crystal & symmetry & system & measured & theory & calculated band gap [eV] \\
\hline
Y2PdSi2 & P4/mbm & - & - & HSE06 & 0.00 \\
rhombohedral Al2Ga2N7Sc3 & R3m & - & - & r2SCANh+SOC & 1.75 \\
monoclinic CdCeCl6 & C2/m & - & - & HSE06 & 2.85 \\
Co3PdNi4 & Cm & - & - & HSE06 & 0.00 \\
tetragonal CuNb2Sn & P4/mmm & - & - & optPBE-vdW & 0.00 \\
rhombohedral Au2NiSn & R3m & strained +3.6% in shear between [1-100] and [0001] & - & HSE06 & 0.00 \\
monoclinic I5PSr4 & C2/m & - & - & DD-RSH-CAM with spin-orbit coupling & 3.73 \\
Ir4Sb4TeSe3 & R3 & - & - & optB88-vdW+U & 0.96 \\
hexagonal Au2NiSc3Zn3 & P-62m & - & - & r2SCAN & 0.00 \\
monoclinic CsO8V3 & P2_1/m & - & - & HSE06 & 3.45 \\
La3Ga5O12 & Ia-3d & - & - & DD-r2SCANH with spin-orbit coupling & 5.88 \\
rutile O2Sn & P4_2/mnm & -2.4% equibiaxial strain in (100) & unstrained O2Sn (tetragonal, P42/mnm): band gap = 3.6 eV & HSE06 & 3.25 \\